Crystal, Space group, System, Functional, Theoretical E_gap [eV]
RbMnO4, Pnma, -, DFT (r2SCAN), 2.28
delafossite CuInO2, R-3m, +1% uniaxial strain along [0001], r2SCANh, 1.36